Computed values

Zn₅Au₃Mg₂ (Cmc2₁)
functional: r²SCAN
bare plasma frequency ωpl: 5.53 eV
Fermi velocity vF (rms): 9.18 ×10⁵ m/s
electrical resistivity times electron MFP: 15.5 ×10⁻¹⁶ Ω m²
minimum plasma frequency: 4.38 eV
largest principal plasma frequency: 6.46 eV
product of bulk resistivity and mean free path (ρ0λ) along the optimal axis: 11.6 ×10⁻¹⁶ Ω m²

Cr5Te2Se6 (C2/m)
functional: r²SCAN
bare plasma frequency ωpl: 1.97 eV
Fermi velocity vF (rms): 3.14 ×10⁵ m/s
electrical resistivity times electron MFP: 44.0 ×10⁻¹⁶ Ω m²
minimum plasma frequency: 1.77 eV
largest principal plasma frequency: 2.16 eV
product of bulk resistivity and mean free path (ρ0λ) along the optimal axis: 37.4 ×10⁻¹⁶ Ω m²

ZnPdRhMg (F4̄3m)
functional: r²SCAN
bare plasma frequency ωpl: 5.54 eV
Fermi velocity vF (rms): 7.41 ×10⁵ m/s
electrical resistivity times electron MFP: 13.8 ×10⁻¹⁶ Ω m²

Au₃Ca₂P (Pmm2)
functional: r²SCAN
bare plasma frequency ωpl: 4.61 eV
Fermi velocity vF (rms): 7.00 ×10⁵ m/s
electrical resistivity times electron MFP: 17.9 ×10⁻¹⁶ Ω m²
minimum plasma frequency: 3.77 eV
largest principal plasma frequency: 5.47 eV
product of bulk resistivity and mean free path (ρ0λ) along the optimal axis: 14.1 ×10⁻¹⁶ Ω m²

GaPt₂MgCa (I4̄m2)
functional: r²SCAN
bare plasma frequency ωpl: 5.51 eV
Fermi velocity vF (rms): 7.98 ×10⁵ m/s
electrical resistivity times electron MFP: 13.5 ×10⁻¹⁶ Ω m²
minimum plasma frequency: 5.23 eV
largest principal plasma frequency: 6.03 eV
product of bulk resistivity and mean free path (ρ0λ) along the optimal axis: 12.1 ×10⁻¹⁶ Ω m²

CaAuSi (Pnma)
functional: r²SCAN
bare plasma frequency ωpl: 4.13 eV
Fermi velocity vF (rms): 5.79 ×10⁵ m/s
electrical resistivity times electron MFP: 17.8 ×10⁻¹⁶ Ω m²
minimum plasma frequency: 3.26 eV
largest principal plasma frequency: 5.06 eV
product of bulk resistivity and mean free path (ρ0λ) along the optimal axis: 11.4 ×10⁻¹⁶ Ω m²

La4MgAg3 (Pmmm)
functional: r²SCAN
bare plasma frequency ωpl: 3.57 eV
Fermi velocity vF (rms): 4.14 ×10⁵ m/s
electrical resistivity times electron MFP: 17.6 ×10⁻¹⁶ Ω m²
minimum plasma frequency: 3.22 eV
largest principal plasma frequency: 3.88 eV
product of bulk resistivity and mean free path (ρ0λ) along the optimal axis: 14.8 ×10⁻¹⁶ Ω m²

ordered ScHf₀.₅Zr₀.₅As₂ (P2/m)
functional: r²SCAN
bare plasma frequency ωpl: 4.83 eV
Fermi velocity vF (rms): 6.59 ×10⁵ m/s
electrical resistivity times electron MFP: 14.7 ×10⁻¹⁶ Ω m²
minimum plasma frequency: 4.55 eV
largest principal plasma frequency: 5.01 eV
product of bulk resistivity and mean free path (ρ0λ) along the optimal axis: 13.8 ×10⁻¹⁶ Ω m²

Pd₂Co₂O₇ (Fd3̄m)
functional: r2SCAN+U
bare plasma frequency ωpl: 1.86 eV
Fermi velocity vF (rms): 1.96 ×10⁵ m/s
electrical resistivity times electron MFP: 30.2 ×10⁻¹⁶ Ω m²
current spin polarisation P: 100 %

Mg₇Y (P6̄m2)
functional: r²SCAN
bare plasma frequency ωpl: 4.51 eV
Fermi velocity vF (rms): 5.94 ×10⁵ m/s
electrical resistivity times electron MFP: 15.0 ×10⁻¹⁶ Ω m²
minimum plasma frequency: 4.26 eV
largest principal plasma frequency: 4.63 eV
product of bulk resistivity and mean free path (ρ0λ) along the optimal axis: 14.4 ×10⁻¹⁶ Ω m²

CaAgIn4 (Cmcm)
functional: r²SCAN
bare plasma frequency ωpl: 4.48 eV
Fermi velocity vF (rms): 8.29 ×10⁵ m/s
electrical resistivity times electron MFP: 22.1 ×10⁻¹⁶ Ω m²
minimum plasma frequency: 3.66 eV
largest principal plasma frequency: 5.24 eV
product of bulk resistivity and mean free path (ρ0λ) along the optimal axis: 17.4 ×10⁻¹⁶ Ω m²

CuMg₃Sr (Pm3̄m)
functional: r²SCAN
bare plasma frequency ωpl: 4.49 eV
Fermi velocity vF (rms): 6.62 ×10⁵ m/s
electrical resistivity times electron MFP: 17.4 ×10⁻¹⁶ Ω m²
current spin polarisation P: 35 %

InCo₂Y₄Ge₄ (C2/m)
functional: r²SCAN
bare plasma frequency ωpl: 1.85 eV
Fermi velocity vF (rms): 2.92 ×10⁵ m/s
electrical resistivity times electron MFP: 45.2 ×10⁻¹⁶ Ω m²
minimum plasma frequency: 1.02 eV
largest principal plasma frequency: 2.55 eV
product of bulk resistivity and mean free path (ρ0λ) along the optimal axis: 24.8 ×10⁻¹⁶ Ω m²

Ni₆Co₂Ti (C2/m)
functional: r²SCAN
bare plasma frequency ωpl: 3.50 eV
Fermi velocity vF (rms): 2.27 ×10⁵ m/s
electrical resistivity times electron MFP: 11.5 ×10⁻¹⁶ Ω m²
minimum plasma frequency: 3.08 eV
largest principal plasma frequency: 3.70 eV
product of bulk resistivity and mean free path (ρ0λ) along the optimal axis: 9.54 ×10⁻¹⁶ Ω m²

Sc₃SiC (P4/mbm)
functional: r²SCAN
bare plasma frequency ωpl: 2.92 eV
Fermi velocity vF (rms): 3.33 ×10⁵ m/s
electrical resistivity times electron MFP: 20.2 ×10⁻¹⁶ Ω m²
minimum plasma frequency: 2.80 eV
largest principal plasma frequency: 3.16 eV
product of bulk resistivity and mean free path (ρ0λ) along the optimal axis: 16.8 ×10⁻¹⁶ Ω m²

IrRh₆V (P4/mmm)
functional: r²SCAN
bare plasma frequency ωpl: 5.92 eV
Fermi velocity vF (rms): 4.32 ×10⁵ m/s
electrical resistivity times electron MFP: 6.62 ×10⁻¹⁶ Ω m²
minimum plasma frequency: 5.83 eV
largest principal plasma frequency: 5.97 eV
product of bulk resistivity and mean free path (ρ0λ) along the optimal axis: 6.35 ×10⁻¹⁶ Ω m²

Cu₂MgCa (R3̄m)
functional: r²SCAN
bare plasma frequency ωpl: 6.29 eV
Fermi velocity vF (rms): 8.44 ×10⁵ m/s
electrical resistivity times electron MFP: 11.0 ×10⁻¹⁶ Ω m²
minimum plasma frequency: 4.57 eV
largest principal plasma frequency: 6.99 eV
product of bulk resistivity and mean free path (ρ0λ) along the optimal axis: 9.08 ×10⁻¹⁶ Ω m²

AlNi₃Fe₂ (Cmmm)
functional: r²SCAN
bare plasma frequency ωpl: 5.25 eV
Fermi velocity vF (rms): 4.80 ×10⁵ m/s
electrical resistivity times electron MFP: 10.7 ×10⁻¹⁶ Ω m²
minimum plasma frequency: 5.10 eV
largest principal plasma frequency: 5.35 eV
product of bulk resistivity and mean free path (ρ0λ) along the optimal axis: 9.84 ×10⁻¹⁶ Ω m²

AuLa₆Ge₂ (Immm)
functional: r²SCAN
bare plasma frequency ωpl: 1.46 eV
Fermi velocity vF (rms): 1.63 ×10⁵ m/s
electrical resistivity times electron MFP: 41.0 ×10⁻¹⁶ Ω m²
minimum plasma frequency: 1.26 eV
largest principal plasma frequency: 1.72 eV
product of bulk resistivity and mean free path (ρ0λ) along the optimal axis: 31.1 ×10⁻¹⁶ Ω m²

Pt₃Ni₄ (I4/mmm)
functional: r²SCAN
bare plasma frequency ωpl: 6.32 eV
Fermi velocity vF (rms): 4.93 ×10⁵ m/s
electrical resistivity times electron MFP: 7.51 ×10⁻¹⁶ Ω m²
minimum plasma frequency: 5.27 eV
largest principal plasma frequency: 6.79 eV
product of bulk resistivity and mean free path (ρ0λ) along the optimal axis: 6.44 ×10⁻¹⁶ Ω m²

TcY₂Ba₃O₉ (P3̄m1)
functional: r²SCAN
bare plasma frequency ωpl: 0.29 eV
Fermi velocity vF (rms): 0.76 ×10⁵ m/s
electrical resistivity times electron MFP: 480 ×10⁻¹⁶ Ω m²
minimum plasma frequency: 0.18 eV
largest principal plasma frequency: 0.34 eV
product of bulk resistivity and mean free path (ρ0λ) along the optimal axis: 385 ×10⁻¹⁶ Ω m²

BiBa₅P₂ (I4/mcm)
functional: r2SCAN+rVV10
bare plasma frequency ωpl: 0.48 eV
Fermi velocity vF (rms): 2.17 ×10⁵ m/s
electrical resistivity times electron MFP: 477 ×10⁻¹⁶ Ω m²
minimum plasma frequency: 0.41 eV
largest principal plasma frequency: 0.52 eV
product of bulk resistivity and mean free path (ρ0λ) along the optimal axis: 431 ×10⁻¹⁶ Ω m²

Al₄Pd₃RhLa₂ (P4̄m2)
functional: r²SCAN
bare plasma frequency ωpl: 3.89 eV
Fermi velocity vF (rms): 3.94 ×10⁵ m/s
electrical resistivity times electron MFP: 14.0 ×10⁻¹⁶ Ω m²
minimum plasma frequency: 2.56 eV
largest principal plasma frequency: 4.40 eV
product of bulk resistivity and mean free path (ρ0λ) along the optimal axis: 10.9 ×10⁻¹⁶ Ω m²

AuRhBaSb₂ (P4/nmm)
functional: r2SCAN+rVV10
bare plasma frequency ωpl: 4.59 eV
Fermi velocity vF (rms): 6.90 ×10⁵ m/s
electrical resistivity times electron MFP: 16.9 ×10⁻¹⁶ Ω m²
minimum plasma frequency: 3.48 eV
largest principal plasma frequency: 5.06 eV
product of bulk resistivity and mean free path (ρ0λ) along the optimal axis: 14.2 ×10⁻¹⁶ Ω m²